Calculated properties

Within HSE06+D3, monoclinic C₈H₄N₂Se₂ (space group P2₁/c, #14) (under 0.5 GPa) is found to have a longest N bond length in the first coordination shell of 1.382 Å and a relative change in volume ΔV/V_0 of -4.213 %.